First-principles data

Calculations on Zn4YSi2 in No. 65 with r²SCAN yield a permittivity at 633 nm (ε1) of -6.7 and a permittivity at 633 nm (ε2) of 28.